Calculated properties

When Sr3Sc2O6 [I4/mmm] is calculated with rigid-ion Morse (force field), the second-order elastic constant C44 is 33.13 GPa, the Poisson's ratio (Hill) is 0.312, the polycrystalline longitudinal sound velocity is 6.157 km/s, the aggregate shear-wave velocity V_S is 3.220 km/s and the elastic-constant Debye temperature T_D is 430.5 K.
We ran SevenNet-0 (machine-learned potential) on Cs3FBr2 [P-3m1] and found that its second-order elastic constant C44 is 7.94 GPa, its Poisson's ratio (Hill) is 0.366, its polycrystalline longitudinal sound velocity is 2.470 km/s, its aggregate shear-wave velocity V_S is 1.134 km/s and its elastic-constant Debye temperature T_D is 109.5 K.
When HgZn3S3Te [#156] is calculated with PET-MAD-S 1.6+D3(BJ) (machine-learned potential), the second-order elastic constant C44 is 19.48 GPa, the Poisson's ratio (Hill) is 0.337, the polycrystalline longitudinal sound velocity is 4.090 km/s, the aggregate shear-wave velocity V_S is 2.026 km/s and the elastic-constant Debye temperature T_D is 238.3 K.
When W3V2C5 [P-6m2] is calculated with SevenNet-0 (machine-learned potential), the second-order elastic constant C44 is 107.0 GPa, the Poisson's ratio (Hill) is 0.333, the polycrystalline longitudinal sound velocity is 6.311 km/s, the aggregate shear-wave velocity V_S is 3.159 km/s and the elastic-constant Debye temperature T_D is 488.9 K.
We ran Stillinger-Weber (force field) on Zn4Se3Te [#160] and found that its second-order elastic constant C44 is 24.77 GPa, its Poisson's ratio (Hill) is 0.315, its polycrystalline longitudinal sound velocity is 4.703 km/s, its aggregate shear-wave velocity V_S is 2.442 km/s and its elastic-constant Debye temperature T_D is 280.9 K.
When Li4Rh4PbSi3 [I4mm] is calculated with PET-MAD-S 1.6 (machine-learned potential), the second-order elastic constant C44 is 16.07 GPa and the Poisson's ratio (Hill) is 0.268.
When GaAl3N2P2 [#156] is calculated with PBEsol, the second-order elastic constant C44 is 42.69 GPa, the Poisson's ratio (Hill) is 0.305, the calculated Vickers hardness (empirical relation) is 7.709 GPa, the polycrystalline longitudinal sound velocity is 7.460 km/s, the aggregate shear-wave velocity V_S is 3.950 km/s and the elastic-constant Debye temperature T_D is 529.9 K.
We ran PET-OMAD-S (machine-learned potential) on V2Sn [#139] and found that its second-order elastic constant C44 is 74.43 GPa, its Poisson's ratio (Hill) is 0.303, its polycrystalline longitudinal sound velocity is 5.515 km/s, its aggregate shear-wave velocity V_S is 2.930 km/s and its elastic-constant Debye temperature T_D is 392.0 K.